Al(001)/Ge(001) contact with an interfacial F interstitial, 1.55×10¹⁴ cm⁻² / r2SCAN (remark: another sort of site lies lower; a lone dopant may differ; an idealized interface; this method failed its lab check) / E(impurity in Al) − E(impurity in Ge) -0.70 eV / change in n-type Schottky barrier height (doped − undoped) 0.02 eV